Computed values

r2SCAN+rVV10 run on Ag₄Se₅Te (No. 1) finished: net moment = 0.00 μB/formula unit
r2SCAN+rVV10 run on GeHg₁₀S₈Se₄Tc (No. 1) finished: net moment = 0.00 μB/formula unit
GGA-PBE run on pyrite-type nickel disulfide (No. 205) finished: net moment = 0.00 μB/formula unit
r2SCAN+D3(BJ) run on Ag₂MgMoSe₄ (No. 82) (remark: not the ground state) finished: net moment = 2.0 μB/formula unit
GGA-PBEsol run on Cr₂NOSc₄Zr₂ (No. 139) (remark: another spin order may be lower) finished: net moment = 5.45 μB/formula unit
r2SCAN+rVV10 run on In₃Nb₂O₄ (No. 166) finished: net moment = 0.00 μB/formula unit
r²SCAN run on alpha-manganese(II) selenide finished: net moment = 0.00 μB/formula unit
r²SCAN run on Cs₃H₆Mn (No. 225) finished: net moment = 4.0 μB/formula unit
r²SCAN run on Al₂TiV (No. 123) finished: net moment = 0.00 μB/formula unit
r2SCAN+U run on As₂BaCu₂O₈ (No. 2) finished: net moment = 0.00 μB/formula unit
BEEF-vdW run on VIn3O4Cl4 (Fmm2) (remark: another spin order may be lower) finished: net moment = 2.00 μB/formula unit
r²SCAN run on θ-TaN (P-6m2) finished: net moment = 0.00 μB/formula unit
HSE run on Ca2ScAsO6 (R-3) finished: net moment = 0.00 μB/formula unit
r2SCAN+rVV10 run on AuV₆Zn (No. 200) (remark: another spin order may be lower) finished: net moment = 3.14 μB/formula unit
r²SCAN run on In₂PS (No. 141) finished: net moment = 0.00 μB/formula unit
HSEsol run on Al₂CeGe₂ (No. 164) (remark: other calculations of this phase find no net moment) finished: net moment = 1.29 μB/formula unit